DFT results

Q: What does r2SCAN+U give for VO (vanadium oxide) (C2/m, #12)?
A: The volume of the unit cell is 214.0 Å³ and the number of formula units Z is 10.

Q: What does PBEsol+D3(BJ) give for Ba5Sb2OSe (P4/mmm, #123)?
A: The unit-cell volume (Z = 1) is 312.0 Å³.

Task: estimate the SevenNet-0 (machine-learned potential) result for Rh5Ni (Cmmm).
Answer: cell volume 165.2 Å³ and number of atoms in the cell 12

Q: What does r²SCAN give for BaGeRuO6 (P312, #149)?
A: The cell volume is 129.6 Å³, the number of atoms in the cell is 9 and the volume per atom is 14.40 Å³.

Task: estimate the r²SCAN result for Cu2CaGeTe4 (I-42m, #121).
Answer: unit cell volume (Z = 2) 485.7 Å³ and volume per atom 30.36 Å³

Q: What does r²SCAN give for K2BaCr2O8 (R-3m)?
A: The unit cell volume (hexagonal axes) is 605.3 Å³ and the number of formula units Z is 3.

Task: estimate the HSE result for Cd2SSe (C2/m, #12).
Answer: unit cell volume 173.1 Å³ and number of formula units Z 2

Task: estimate the TM result for BaCaAu4Si4 (barium calcium gold silicide) (Cmmm, #65).
Answer: conventional cell volume 390.9 Å³, number of formula units Z 2 and volume per atom 19.54 Å³

Q: What does r²SCAN give for MnP-type FeP (Pnma)?
A: The unit-cell volume is 90.72 Å³, the number of formula units Z is 4 and the volume per atom is 11.34 Å³.

Task: estimate the GGA-PBE result for TiWN2 (titanium tungsten nitride) (P3m1, #156).
Answer: conventional cell volume (4 atoms) 47.66 Å³

Task: estimate the r2SCAN+rVV10 result for Cs2Ag2TiTe4 (cesium silver titanium telluride) (C222, #21).
Answer: unit cell volume 632.9 Å³ and number of formula units Z 2

Task: estimate the r²SCAN result for BaNi2Si (barium nickel silicide) (P6_3/mmc, #194).
Answer: unit cell volume 157.8 Å³, number of formula units Z 2 and volume per atom 19.72 Å³

Task: estimate the MACE-MPA-0 (machine-learned potential) result for intermetallic Ti2CuAl (P4/mmm, #123).
Answer: unit cell volume 61.27 Å³ and number of atoms in the cell 4

Q: What does HSE06+D3(BJ) give for TiSnS2Te2 (P3m1, #156)?
A: The volume of the unit cell (Z = 1) is 143.1 Å³.

Q: What does optB86b-vdW give for PtSiS (P2_13, #198)?
A: The unit cell volume (Z = 4) is 196.8 Å³.

Task: estimate the GGA-PBEsol result for BaSrZr2O6 (barium strontium zirconium oxide) (P4/mmm, #123).
Answer: unit cell volume 143.7 Å³ and number of formula units Z 1

Task: estimate the CHGNet 0.3.0 (machine-learned potential) result for rock-salt CdS (Fm-3m).
Answer: cell volume V (Z = 4) 166.7 Å³

Q: What does GGA-PBEsol give for Mg4Ga2O7 (magnesium gallium oxide) (P6_3/mmc, #194)?
A: The cell volume is 292.3 Å³, the number of atoms in the cell is 26 and the volume per atom is 11.24 Å³.

Q: What does SevenNet-0 (machine-learned potential) give for intermetallic Ca2Au2Cu3 (C2/m, #12)?
A: The volume of the unit cell (14 atoms) is 270.9 Å³.

Task: estimate the optB88-vdW result for BeSO4 (I-4).
Answer: unit-cell volume 137.9 Å³, number of formula units Z 2 and volume per atom 11.49 Å³

Q: What does PET-OMat-S+D3(BJ) (machine-learned potential) give for In3GaSe4 (indium gallium selenide) (P3m1, #156)?
A: The volume of the conventional unit cell is 224.6 Å³ and the number of formula units Z is 1.

Task: estimate the r²SCAN result for CsBiSTe (R3m, #160).
Answer: cell volume (hexagonal axes) 429.4 Å³ and number of atoms in the cell 12

Task: estimate the DFT-LDA result for PbRu2SnO6 (lead ruthenium tin oxide) (R3, #146).
Answer: conventional cell volume (hexagonal axes, 30 atoms) 330.4 Å³

Q: What does GGA-PBEsol give for Sc2GeTe (R3m, #160)?
A: The unit cell volume (hexagonal axes, 12 atoms) is 272.4 Å³.